r2SCAN meta-GGA gives Mn3CrPN5 (P21) a volume of the unit cell (20 atoms) of 223.6 Å³ and a volume per atom of 11.18 Å³.
DFT-LDA gives SnH3Br (Cmc21) a conventional cell volume of 339.5 Å³ and a number of atoms in the cell of 20.
optB88-vdW gives ordered Ga0.5In0.5S (No. 166) a unit cell volume (hexagonal axes, 12 atoms) of 259.0 Å³.
r2SCAN meta-GGA gives Mn10O9 (No. 81) a cell volume V of 242.4 Å³, a number of atoms in the cell of 19 and a volume per atom of 12.76 Å³.
HSE06 hybrid DFT predicts that Sr3SiO (No. 176) has a unit-cell volume (Z = 2) of 259.9 Å³.
r²SCAN+rVV10 gives Ru2La2Br (No. 187) a unit-cell volume of 135.8 Å³, a number of formula units Z of 1 and a volume per atom of 27.16 Å³.
r2SCAN meta-GGA predicts that Li6TaNbTe8 (P-4m2) has a volume of the conventional unit cell of 584.8 Å³ and a number of atoms in the cell of 16.
r²SCAN+rVV10 gives CuIn3I4 (I-43m) a unit cell volume (16 atoms) of 545.1 Å³.
rev-vdW-DF2 predicts that W3MoTe8 (P-6m2) has a unit cell volume of 307.8 Å³, a number of formula units Z of 1 and a volume per atom of 25.65 Å³.
r²SCAN+rVV10 gives rock-salt lead(II) telluride a volume of the conventional unit cell of 273.4 Å³ and a number of formula units Z of 4.
DFT (PBE) predicts that Al6MoNb (No. 187) has a unit-cell volume of 125.4 Å³ and a number of formula units Z of 1.
r2SCAN meta-GGA predicts that Sn4Na8O11 (No. 1) has a volume of the conventional unit cell of 290.0 Å³ and a number of atoms in the cell of 23.
r²SCAN+rVV10 predicts that tin hypothiodiphosphate (No. 148) has a unit cell volume (hexagonal axes, Z = 3) of 721.5 Å³.
EAM (force field) predicts that Ta6Co7 (R-3m) has a volume of the conventional unit cell (hexagonal axes, 39 atoms) of 545.1 Å³.
DFT (PBEsol) predicts that TiSi2C2Sn (No. 156) has a cell volume V (Z = 1) of 84.93 Å³ and a volume per atom of 14.16 Å³.
HSE06 hybrid DFT gives greenockite (cadmium sulphide) a unit cell volume of 102.2 Å³ and a number of formula units Z of 2.
HSE06 hybrid DFT predicts that FeCa2N2 (No. 12) (remark: not the ground state; doubtful) has a cell volume V (20 atoms) of 314.0 Å³.
r²SCAN+rVV10 gives Ag2Yb3Te4 (No. 216) a unit cell volume (Z = 8) of 2033 Å³.
r2SCAN meta-GGA gives Al3Co2 (No. 164) a cell volume (Z = 1) of 66.76 Å³ and a volume per atom of 13.35 Å³.
MACE-MPA-0+D3(BJ) (machine-learned potential) gives LaPtSb (F-43m) a unit-cell volume (Z = 4) of 306.7 Å³.
DFT (PBEsol) predicts that ordered ScAgAl0.5In0.5 (No. 6) (remark: doubtful: it relaxed to a cell whose proportions differ from the given one's by over 8%) has a unit cell volume of 115.7 Å³, a number of atoms in the cell of 6 and a volume per atom of 19.28 Å³.
r2SCAN meta-GGA predicts that BaZnSbTe4 (P21/m) has a conventional cell volume (14 atoms) of 480.8 Å³.
r²SCANh predicts that W3Ba2O10 (No. 12) has a unit cell volume of 806.4 Å³ and a number of atoms in the cell of 60.
r²SCAN+rVV10 gives NiRhRu4 (No. 156) a unit cell volume of 78.07 Å³, a number of atoms in the cell of 6 and a volume per atom of 13.01 Å³.